Computed values

When CPtTa<sub>2</sub> [#194] is calculated with DFT-r2SCAN, the magnetic moment is 0.00 μB/formula unit.

When AlMn<sub>3</sub>V<sub>2</sub> [#123] is calculated with DFT-PBEsol, the total magnetic moment per formula unit is 1.68 μB.

When trigonal CTi<sub>2</sub> [#166] is calculated with DFT-r2SCAN, the total magnetic moment is 0.00 μB per formula unit.

When SSeTa [#160] is calculated with r2SCAN+rVV10, the total spin moment per formula unit is 0.71 μB.

When Al<sub>4</sub>Co<sub>2</sub>Mn [#139] is calculated with DFT-r2SCAN, the magnetic moment is 1.30 μB per formula unit.

When CaEr2O4 [Pnma] is calculated with DFT-r2SCAN (remark: 4f moments left out), the magnetic moment is 0.00 μB/formula unit.

When MoPbTi<sub>2</sub> [#225] is calculated with DFT-r2SCAN, the net moment is 0.00 μB/formula unit.

When Ce<sub>6</sub>Mg<sub>23</sub>Sn [#225] is calculated with DFT-r2SCAN, the magnetic moment is 2.63 μB/formula unit.